Calculated properties

K2SnH6 in Fm-3m; DFT-HSE06; conduction-band effective mass: 0.39 m_e
IrSiS in P21; DFT-r2SCAN; conduction-band effective mass: 1.80 m_e